Calculated properties

crystal & space group & functional & result \\
\hline
Ag$_2$Cr$_2$O$_7$ & C2/m & r²SCAN & effective mass of holes at 24° to the ab-plane normal 0.83 m₀; hole effective mass along the b axis 3.9 m₀; hole effective mass at 5° from [10−1] 8.9 m₀ \\
Ag3(AsO4)2 & P21/c & r²SCAN & hole effective mass at 12° from [10−1] 1.4 m₀; hole effective mass at 8° from [101] 2.3 m₀; hole effective mass along the b axis 5.3 m₀ \\
double perovskite CoMnNd$_2$O$_6$ & - & r2SCAN+U & effective mass of holes at 10° to the ab-plane normal 1.6 m₀; hole effective mass along the b axis 2.0 m₀; effective hole mass along a direction 10° from the a axis 2.1 m₀ \\
DyCoO3 & Pnma & r2SCAN+U & hole effective mass along the b axis 5.2 m₀; a-axis hole mass m$_h$,a 5.4 m₀; m$_h$* (∥ c) 9.4 m₀ \\
C$_4$H$_{16}$In$_2$N$_2$S$_7$Sb$_2$ & C2/c & r2SCAN+rVV10 & hole effective mass along the b axis 1.9 m₀; a-axis hole mass m$_h$,a 2.4 m₀ \\
9R-CsF$_3$Ni & - & r2SCAN+U & effective mass of holes in the a–b plane 34 m₀ \\
NaBa3Y3Si6O20 & Ama2 & r²SCAN & m$_h$* (∥ c) 8.5 m₀; a-axis hole mass m$_h$,a 32 m₀; hole effective mass along the b axis 40 m₀ \\
Au$_2$BiCs$_4$Sb & Amm2 & r2SCAN+rVV10 & hole effective mass along the b axis 0.96 m₀; a-axis hole mass m$_h$,a 3.0 m₀; m$_h$* (∥ c) 3.1 m₀ \\
CaCuO$_8$P$_2$Sr & P-1 & r²SCAN & effective hole mass along a direction 2° from the a axis 21 m₀ \\
Al$_3$BN$_4$ & Cm & r²SCAN & hole effective mass along the b axis 0.86 m₀; effective hole mass along a direction 12° from the a axis 2.5 m₀; effective mass of holes at 12° to the ab-plane normal 4.2 m₀ \\
Se$_2$Zr & P6$_3$/mmc & r2SCAN+rVV10 & effective mass of holes in the a–b plane 1.9 m₀; m$_h$* (∥ c) 0.16 m₀ \\
Cr$_3$Fe$_2$O$_{12}$ & P2$_1$/c & r2SCAN+U & hole effective mass at 6° from the normal to the bc plane 27 m₀; hole effective mass along the b axis 30 m₀; hole mass 6° off the c-axis 47 m₀ \\
Cs3ScCl6 & C2/c & r2SCAN+rVV10 & m$_h$* (∥ c) 3.8 m₀; hole effective mass along the b axis 11 m₀ \\
InO$_4$Ru & P2/c & r²SCAN & hole effective mass at 5° from the normal to the bc plane 1.9 m₀; hole mass 5° off the c-axis 3.5 m₀; hole effective mass along the b axis 17 m₀ \\
F$_4$GeMg & C2 & r2SCAN+rVV10 & hole effective mass along the b axis 1.4 m₀; hole mass 17° off the c-axis 4.5 m₀; hole effective mass at 17° from the normal to the bc plane 15 m₀ \\
CdCs$_4$Sb$_2$ & R-3m & r2SCAN+rVV10 & effective mass of holes in the a–b plane 1.6 m₀; m$_h$* (∥ c) 1.7 m₀ \\
C$_{20}$H$_{18}$N$_2$O$_8$ & P-1 & r2SCAN+rVV10 & effective mass of holes at 8° to the b-axis 8.4 m₀; effective hole mass along a direction 16° from the a axis 21 m₀ \\
K3BS3 & P21/c & r2SCAN+rVV10 & effective mass of holes at 14° to the ab-plane normal 1.2 m₀; effective hole mass along a direction 14° from the a axis 7.1 m₀; hole effective mass along the b axis 9.2 m₀ \\
Hg2I3Cl & Pmm2 & r2SCAN+rVV10 & a-axis hole mass m$_h$,a 0.37 m₀; m$_h$* (∥ c) 2.5 m₀; hole effective mass along the b axis 4.5 m₀ \\
Na2CeCu2S4 & C2/m & r²SCAN & hole effective mass along the b axis 0.49 m₀; hole mass 22° off the c-axis 14 m₀; hole effective mass at 16° from [101] 36 m₀ \\
Cl$_{12}$Cu$_5$Pd & P-1 & r2SCAN+rVV10 & hole effective mass at 3° from [1−10] 20 m₀ \\
F$_7$Hg$_3$Tl & C2/m & r²SCAN & hole mass 2° off the c-axis 1.7 m₀; hole effective mass at 2° from the normal to the bc plane 3.4 m₀; hole effective mass along the b axis 6.0 m₀ \\
Ca2MnO4 & I4/mmm & r2SCAN+U & effective mass of holes in the a–b plane 2.7 m₀; m$_h$* (∥ c) 0.98 m₀ \\
AmBa$_2$CaO$_6$ & P2$_1$/c & r²SCAN & hole effective mass along the b axis 8.0 m₀; hole effective mass at 12° from the normal to the bc plane 9.2 m₀; hole mass 12° off the c-axis 28 m₀ \\